Calculated properties

Ca3PN [Pm-3m] by HSE06+SOC -> undoped Seebeck coefficient at 900 K -77 μV K⁻¹
Ga2SiO4F2 [No. 62], at 300 K by r²SCAN -> κL,a 13 W/(m·K), lattice thermal conductivity along the b axis 11 W/(m·K), lattice part of the thermal conductivity along c 12 W/(m·K)
YGaI [No. 164] by r2SCAN+rVV10 -> Re εr at 633 nm wavelength 8.7, ε2 at 633 nm 18
cubic Sc2O3 [Ia-3], Si on Sc's site next to a vacancy of O by HSE -> transition level ε(−/3−) measured from the VBM 5.22 eV, transition level ε(−/3−) measured down from the CBM 0.48 eV
BaTeS2 [No. 44] by HSE06+SOC -> undoped electrical conductivity over relaxation time along the a axis at 900 K 0.00028 ×10¹⁸ per Ω m s, intrinsic electrical conductivity in the b direction divided by the relaxation time at 900 K 0.00022 ×10¹⁸ per Ω m s, σc/τ (undoped, 900 K) 0.00014 ×10¹⁸ per Ω m s
Ca2BiSbO6 [No. 146], free carriers (electrons) by r2SCAN+SOC -> Seebeck coefficient at 900 K and a carrier concentration of 1e+18 cm⁻³ -726 μV K⁻¹, Seebeck coefficient at 900 K and a carrier concentration of 1e+19 cm⁻³ -528 μV K⁻¹, Seebeck coefficient at 900 K and a carrier concentration of 1e+20 cm⁻³ -331 μV K⁻¹, Seebeck coefficient at 900 K and a carrier concentration of 1e+21 cm⁻³ -147 μV K⁻¹
Ag4Cu [I4/mmm], neutral Ag-on-Cu antisite, 25-atom cell, Cu-rich by HSE (remark: doubtful: it includes the strain energy of another functional's geometry) -> energy of formation 0.06 eV
WSe2(0001)/BeSe(110) interface by r2SCAN+rVV10 -> ideal work of separation 0.232 J m⁻², minimum interfacial distance 3.49 Å, interface dipole potential step ΔV 0.0352 eV
Ti6O [No. 163], O/Ti site exchange, charge: 0 by r²SCAN (remark: ends as another defect, in which an exchanged atom lies far from the site that it was given) -> formation energy of a close antisite pair 5.01 eV
Ba3Al2HfO8 [P-3m1] by r²SCAN -> elastic stiffness constant C11 222 GPa, elastic stiffness constant C12 65.2 GPa, elastic stiffness constant C13 50.6 GPa, elastic stiffness constant C33 231 GPa, elastic stiffness constant C44 42.5 GPa, elastic stiffness constant C14 -12.9 GPa
Sr2Ag5Al5 [No. 38] by r²SCAN -> ħω_p 3.14 eV, √⟨v_F²⟩ 5.33 ×10⁵ m/s, electrical resistivity times electron MFP 28.5 ×10⁻¹⁶ Ω m², min. plasma freq. 2.99 eV, largest intraband plasma frequency 3.23 eV, ρλ along the most favorable axis 27.7 ×10⁻¹⁶ Ω m²
K2PuI4Cl2 [No. 12] by r2SCAN+rVV10 -> ΔE_hull 59 meV per atom, energy of cohesion 3.22 eV/atom, volumetric mass density 4.39 g/cm^3, SOC-corrected formation energy -1.671 eV/atom
Cu2CdSiSe2S2 [C2], electrons by r2SCAN+SOC -> Seebeck coefficient at 900 K and a carrier concentration of 1e+18 cm⁻³ -415 μV K⁻¹, Seebeck coefficient at 900 K and a carrier concentration of 1e+19 cm⁻³ -228 μV K⁻¹, Seebeck coefficient at 900 K and a carrier concentration of 1e+20 cm⁻³ -94 μV K⁻¹
La3Ir3Si2 [Pnma] by r²SCAN -> modulus of elasticity in shear 31 GPa, Young modulus 82 GPa
CsInSe2 [No. 15] by LDA (remark: doubtful: it includes the strain energy of another functional's geometry) -> heat of formation -0.87 eV/atom
ordered AlAs0.5Sb0.5 [No. 25] by PET-MAD-S 1.6 (machine-learned potential) -> frequency of the lowest Γ-point optical mode (negative values denote imaginary frequencies) 52.51 cm⁻¹, κl,avg (300 K) 26.17 W/(m·K), κl,avg (300 K, no isotope scattering) 26.54 W/(m·K)